Calculated properties

| compound | theory | remark | result | measured |
|---|---|---|---|---|
| 4H-type SiC (11−20) covered by Au (111) | r2SCAN+rVV10 with HSE06 band edges | - | electron barrier height 1.60 eV | Au on SiC (4H): Schottky barrier for electrons = 1.73 eV (n-type, typical height) |
| Er5Si3 on Si(111), with segregated Zr | r2SCAN with HSE06 band edges | this method failed its lab check; 4f levels left out | electron barrier height 0.24 eV; hole barrier height 0.88 eV | - |
| YOF (0001) covered by Zn (0001) | r2SCAN+rVV10 with HSE06 band edges | - | electron barrier height 2.85 eV | - |
| Sr-terminated SrSnO3 (010) covered by Re (0001) | r2SCAN+rVV10 with HSE06 band edges | - | electron barrier height 0.04 eV | - |
| InP (110) (F-43m) with a Na (110) (Im-3m) overlayer | r2SCAN+rVV10 with HSE06 band edges | this method failed a lab check: a barrier's change between two metals on one substrate | electron barrier height 0.756 eV; hole barrier height 0.626 eV | - |
| GaN (11-20) (P6_3mc) with a RuB2 (110) (Pmmn) overlayer | r2SCAN+rVV10 with HSE06 band edges | this method failed a lab check: a barrier's change between two metals on one substrate | electron barrier height 0.896 eV; hole barrier height 2.30 eV | - |
| TiSi/Si (111) contact, with segregated S | r2SCAN with HSE06 band edges | this method failed its lab check | electron barrier height 0.41 eV; hole barrier height 0.71 eV | - |
| TiNiSn (110) (F-43m) with a Pd3Te2 (010) (Cmcm) overlayer | r2SCAN+rVV10 with HSE06 band edges | this method failed a lab check: a barrier's change between two metals on one substrate | electron barrier height 0.00 eV; hole barrier height 0.60 eV | - |
| TaRh3/Ga2AsP (110) contact | r2SCAN with HSE06 band edges | this method failed its lab check | electron barrier height 1.20 eV; hole barrier height 0.60 eV | - |
| polar orthorhombic hafnia-type HfO2 (110) covered by In (101) | r2SCAN+rVV10 with HSE06 band edges | - | electron barrier height 2.33 eV | - |
| Pt2Si/SiGe (001) contact | r2SCAN with HSE06 band edges | - | electron barrier height 0.54 eV; hole barrier height 0.49 eV | - |
| LiYF4 (101) covered by Cu (001) | r2SCAN+rVV10 with HSE06 band edges | - | electron barrier height 3.89 eV | - |